First-principles data

HSE06 + SOC gives the Ga0.375In0.625As–Al0.4375In0.5625As heterointerface on InP(001) an E_c(Al0.4375In0.5625As) - E_c(Ga0.375In0.625As) of 0.512 eV, an E_v(Ga0.375In0.625As) - E_v(Al0.4375In0.5625As) of 0.246 eV, a theoretical E_g(Ga0.375In0.625As) of 0.536 eV and a theoretical E_g(Al0.4375In0.5625As) of 1.293 eV.

HSE06 gives La3VSi6O18 (P1) a theoretical lowest direct bandgap of 3.59 eV.

HSE06 + SOC predicts that Cu2HfTe3 (C2/m) has an undoped σ/τ along the least conducting axis at 300 K of 0.00029 ×10¹⁸ per Ω m s, an undoped σ/τ along the least conducting axis at 600 K of 0.039 ×10¹⁸ per Ω m s and an undoped σ/τ along the least conducting axis at 900 K of 0.24 ×10¹⁸ per Ω m s.

r2SCAN+U shifted to the HSE06 gap predicts that CuCoO2 delafossite has a theoretical onset–gap separation (E_onset − E_gap) of 0.79 eV, a photon energy hν at the 10 per micron onset of direct absorption of 3.22 eV, a direct optical absorption coefficient α at λ = 589 nm of 0.00 per μm and an ideal PCE at 0.5 μm absorber thickness (direct transitions only) of 2.0 %.

r2SCAN+rVV10 gives C16H21NOTi (P-1) a mean Bader atomic volume of nitrogen of 13.4 Å^3, a mean Bader atomic volume of hydrogen of 6.7 Å^3, a mean Bader atomic volume of titanium of 8.8 Å^3, a mean Bader atomic volume of carbon of 10.6 Å^3 and a mean Bader atomic volume of oxygen of 11.2 Å^3.

r2SCAN+rVV10 with HSE06 band edges gives interstitial H in KLaS2 (R-3m) an E(+/-) - E_VBM of 2.18 eV and an E_CBM - E(+/-) of 1.31 eV.

r2SCAN+rVV10 gives amorphous silicon oxynitride (SiO0.819N0.787) (remark: a learned potential made the glass) a harmonic lattice specific heat C_V at 500 K of 0.962 J/(g K) and a harmonic lattice specific heat C_V at 600 K of 1.03 J/(g K).

r2SCAN gives Mn2Co2RhPtAl2 (P-4m2) an Al-site V_zz of 0.18 ×10²¹ V/m², an electric field gradient asymmetry η at the aluminum nucleus of 0.93, an abs(C_Q) for Al of 0.652 MHz and an Al NQR frequency ν_NQR (highest line) of 0.174 MHz.

r2SCAN predicts that lanthanum fluoride selenide (R-3m) has a lowest optical phonon frequency at Γ (imaginary shown as negative) of 24.88 1/cm, a relative permittivity ε_r (electronic contribution, averaged over directions) of 4.773, a n_∞ (orientational average) of 2.185 and a Δn (n_e − n_o) of 0.052.

PET-MAD-S 1.6 (machine-learned potential) predicts that TiNb (P-3m1) (periodic 2/2 multilayer) has a V/N of 18.2 A^3/atom.

r2SCAN+U predicts that FeAu3O6 (C2/m) has a Fe 3d orbital occupancy per atom of 5.6, a mean energy of the filled iron 3d states measured from the valence band edge of -6.29 eV, an Au 5d orbital occupancy per atom of 8.8, a mean energy of the filled gold 5d states measured from the valence band edge of -4.33 eV, an O 2p orbital occupancy per atom of 5.0 and a mean energy of the filled oxygen 2p states measured from the valence band edge of -3.74 eV.

PET-OMat-S (machine-learned potential) predicts that Cr2ZnB (P63/mmc) has a stiffness matrix element C44 of 103.5 GPa, a ν_H of 0.259, a longitudinal acoustic velocity (polycrystalline average) of 6.430 km s⁻¹, a shear sound speed (polycrystalline) of 3.666 km s⁻¹ and a Debye characteristic temperature from elastic data of 538.4 K.

SevenNet-l3i5 (machine-learned potential) predicts that Mg3Zn4Te7 (Cm) has a lowest optical phonon frequency at Γ (imaginary shown as negative) of 37.40 1/cm.

r2SCAN gives PtSn2 (Pnnm) a D(E_F) of 0.49 per eV per atom.

PBEsol predicts that a neutral vacant indium site in SrInBi2 (P4/mmm) (supercell size: 32 atoms) has an electronic DOS in a window of about ±0.4 eV centered on the Fermi energy of 0.474 states/eV per atom.

BLYP gives SrNiAuZn2 (Cmcm) a V/N of 20.8 A^3/atom.